Rb4NpPu3O12 [Immm, orthorhombic] | r2SCAN meta-GGA | hole effective mass along a 1.8 m_0 | hole mass along the b-axis 5.8 m_0 | hole effective mass along the c axis 26 m_0
C3H3Cu3I3N3 [Pnma] | r²SCAN+rVV10 | hole effective mass along a 1.7 m_0 | hole mass along the b-axis 5.8 m_0 | hole effective mass along the c axis 6.9 m_0
CsLiNd2Se4 [Cmcm, orthorhombic] | r²SCAN+rVV10 | hole effective mass along the c axis 0.71 m_0 | hole effective mass along a 1.8 m_0 | hole mass along the b-axis 4.0 m_0
ScPSe3S [P-1, triclinic] | r²SCAN+rVV10 | effective hole mass at 15 degrees from the direction perpendicular to the a–c plane 0.53 m_0 | effective mass of holes at 24° to the c-axis 2.6 m_0 | effective mass of holes at 18° to the a-axis 5.0 m_0
YAgSeS [R-3m, rhombohedral] | r2SCAN meta-GGA | mh (∥ ab) 1.1 m_0 | hole effective mass along the c axis 2.0 m_0
YScCS [P63mc, hexagonal] | r2SCAN meta-GGA | mh (∥ ab) 0.48 m_0 | hole effective mass along the c axis 0.42 m_0